Calculated properties

compound & symmetry & theory & volume of the conventional unit cell [Å³] & number of formula units Z \\
\hline
Sr2Pb4I11Br & Pm & rVV10 & 770.6 & 1 \\